r2SCAN run on BaVTeO6 in P-31c, at 300 kelvin finished: median free path (heat carriers) = 19 nm, median speed (heat carriers) = 2.6 km/s, median lifetime (heat carriers) = 8.2 ps
r2SCAN+rVV10 run on Ba3Sb2P in P-62m, at 300 kelvin finished: frequency below which heat is carried in 100 nm grains (50%) = 43 cm-1, frequency below which heat is carried in 100 nm grains (90%) = 93 cm-1
r2SCAN run on Eu-Ni-In compound EuNiIn2 in Cmcm finished: permittivity at 633 nm (ε1) = 1.7, permittivity at 633 nm (ε2) = 17
optB86b-vdW run on Pt-Cu-Al compound Pt4CuAl3 in P2/m finished: volume = 14.3 Å³/atom
HSE06 run on Fe7Pd in Im-3m finished: formation energy = -0.09 eV/atom
r2SCAN run on α-Fe2O3 in R-3c, at 10 GPa (remark: doubtful: the run may have ended in a false, metastable or unconverged electronic or spin state) finished: change in volume = -18.44 %
r2SCAN run on Cr4GeSe8 in F-43m finished: formation energy = -0.70 eV/atom
r2SCAN + SOC run on YSiF7 in P2_1, CB electrons (remark: The electrons are so heavy that they may hop rather than move in bands, which the calculation assumes) finished: Seebeck coefficient at 300 K (doping 1e+18 per cm³) = -719 μV/K, Seebeck coefficient at 300 K (doping 1e+19 per cm³) = -521 μV/K, Seebeck coefficient at 300 K (doping 1e+20 per cm³) = -323 μV/K, Seebeck coefficient at 300 K (doping 1e+21 per cm³) = -131 μV/K
r2SCAN run on ordered In1.75Ga0.25O3 in C2/c, at 600 kelvin finished: frequency below which heat is carried (50%) = 57 cm-1, frequency below which heat is carried (90%) = 131 cm-1
r2SCAN run on G-phase Ta6Fe16Si7 in Fm-3m finished: log moment slope with log volume = 1.64, hydrostatic bulk modulus = 191 GPa
r2SCAN run on KLuCr2O8 (potassium lutetium chromium oxide) in P-3m1 finished: nearest neighbours (Cr–O) = 1.59 Å, nearest neighbours (Lu–O) = 2.18 Å, nearest neighbours (K–O) = 2.88 Å
r2SCAN run on Sr-Ni-Ru-Ga compound SrNi2RuGa4 in R-3m, 99Ru Mössbauer resonance finished: isomer shift against Ru metal (Ru) = -0.52 mm/s, quadrupole coupling (Ru) = -0.15 mm/s, field gradient Vzz (Ru) = -1.92 ×10²¹ V/m², field gradient's asymmetry (Ru) = 0.00
r2SCAN run on Sc-Co compound Sc3Co in Cmcm finished: nearest neighbours (Sc–Co) = 2.58 Å
PBEsol+SOC run on Ag2MnSiSSe3 in Cm finished: net magnetic moment = 0.62 μB/atom
r2SCAN+rVV10 run on P6/mmm VB2(10-11) on P-6m2 TaN(10-11) finished: work of separation = 5.80 J/m², shortest distance across = 2.31 Å, contact potential = 0.459 eV
r2SCAN+rVV10 with HSE06 band edges run on In4Se3 in Pnnm, I on Se's site, site 4g at 0.36 0.77 0, in the growth that favours it most finished: formation energy with Fermi level in mid gap = 0.23 eV
HSE06 + SOC run on CASN in P2_1, CB electrons finished: Seebeck coefficient at 900 K (doping 1e+18 per cm³) = -656 μV/K, Seebeck coefficient at 900 K (doping 1e+19 per cm³) = -458 μV/K, Seebeck coefficient at 900 K (doping 1e+20 per cm³) = -265 μV/K, Seebeck coefficient at 900 K (doping 1e+21 per cm³) = -115 μV/K
r2SCAN run on Fe9ZnSi2 (iron zinc silicide) in I4/mmm finished: colour CIELAB (L*) = 80, colour CIELAB (a*) = -2, colour CIELAB (b*) = 4, colour CIELAB (C*) = 5
r2SCAN+U run on NaMn2Mo2O10H3 in C2/m finished: energy above hull = 0.0 meV/atom, density = 3.79 g/cm³
r2SCAN with HSE06 band edges run on ordered Ga0.25Al0.75N in Pmn2_1, magnesium dopant on a gallium site, in the growth environment that most promotes this defect (remark: further charges may be stable) finished: formation energy with Fermi level in mid gap = 0.47 eV
r2SCAN run on Hf-Mn-Ga compound HfMn2Ga5 in I4/mmm (remark: metallic, and in good metals electrons carry most of the heat) finished: bulk over shear modulus = 1.44, longitudinal sound speed = 4.70 km/s, transverse sound speed = 2.82 km/s, mean sound speed = 3.12 km/s, Debye temperature = 374 K, minimum lattice thermal conductivity = 0.93 W/(m K)
r2SCAN+rVV10 run on C15H18O5 in P2_1 finished: energy above hull = 180 meV/atom, cohesive energy = 4.83 eV/atom, density = 1.42 g/cm³
r2SCAN run on rhodium triarsenide in Im-3 finished: interband ε2 (3 eV) = 27, interband ε2 (5 eV) = 12
r2SCAN run on Al3O4F in Cc finished: rms displacement at 298 K (Al, a) = 0.059 Å, rms displacement at 298 K (Al, b) = 0.055 Å, rms displacement at 298 K (Al, c) = 0.057 Å, rms displacement at 298 K (O, a) = 0.064 Å, rms displacement at 298 K (O, b) = 0.059 Å, rms displacement at 298 K (O, c) = 0.059 Å
r2SCAN+rVV10 run on Mg (0001)/monolayer MoSSe (Se side down) finished: unrelaxed work of separation = 0.504 J/m², spacing = 2.803 Å, work function of the contact = 3.848 eV, change of vacuum level on adding the sheet = 1.090 eV
r2SCAN run on RuIrB2 (ruthenium iridium boride) in P-6m2 finished: plasma frequency = 5.69 eV, rms Fermi velocity = 6.53 ×10⁵ m/s, resistivity times mean free path = 10.4 ×10⁻¹⁶ Ω m², lowest plasma frequency = 3.37 eV, highest plasma frequency = 6.55 eV, resistivity times mean free path along best axis = 7.89 ×10⁻¹⁶ Ω m²
r2SCAN with dielectric-dependent hybrid r2SCAN band edges run on amorphous SiO2 on 4H-SiC(0001) (remark: a learned potential made the glass; this method missed its lab check) finished: hole barrier = 3.69 eV, photoemission threshold = 5.97 eV; vs expt.: the interface of SiO2 with SiC (4H): valence band offset = 2.9 eV (SiC's edge is the higher, (0001) face, internal photoemission)
r2SCAN run on BeWN2 (beryllium tungsten nitride) in P6_3mc finished: bulk modulus = 307 GPa
HSE06 run on NaHg2AlF8 in C2/m finished: calculated least direct gap = 4.31 eV, calculated band gap with spin-orbit coupling = 4.04 eV, calculated least direct gap with spin-orbit coupling = 4.21 eV
SevenNet-l3i5 (machine-learned potential) run on Co2ZnGe2 (cobalt zinc germanide) in P-3m1 finished: elastic constant C44 = 30.87 GPa, Poisson's ratio (Hill average) = 0.344, longitudinal speed of sound in a polycrystal = 4.936 km/s, transverse speed of sound in a polycrystal = 2.404 km/s, elastic Debye temperature = 334.9 K
r2SCAN run on K15MgIn15SnO32 in Cm finished: formation energy = -1.81 eV/atom
HSE06 run on benitoite (BaTiSi3O9) finished: electronic permittivity = 2.99, refractive index = 1.73, birefringence = 0.030, reflectance below the gap = 0.071, electronic polarisability = 17.9 Å³ per formula unit; vs expt.: refractive index = 1.76 (benitoite, at 589 nm, single listed value), size of the birefringence = 0.047 (benitoite, single crystal, natural gem)